Computed values

With r2SCAN, we obtain for Mn4AlSiC2 (space group P-6m2) an imaginary part of the dielectric constant due to interband transitions at 0.5 eV of 34, an imaginary part of the dielectric constant due to interband transitions at 0.75 eV of 34, an imaginary part of the dielectric constant due to interband transitions at 1 eV of 26, an imaginary part of the dielectric constant due to interband transitions at 1.25 eV of 22, an imaginary part of the dielectric constant due to interband transitions at 1.5 eV of 21 and an imaginary part of the dielectric constant due to interband transitions at 2 eV of 26.

Calculations on L12 Cu3Au (space group Pm-3m) with r2SCAN yield an imaginary part of the dielectric constant due to interband transitions at 0.5 eV of 100, an imaginary part of the dielectric constant due to interband transitions at 0.75 eV of 35, an imaginary part of the dielectric constant due to interband transitions at 1 eV of 14, an imaginary part of the dielectric constant due to interband transitions at 1.25 eV of 5.9, an imaginary part of the dielectric constant due to interband transitions at 1.5 eV of 3.0 and an imaginary part of the dielectric constant due to interband transitions at 2 eV of 8.3.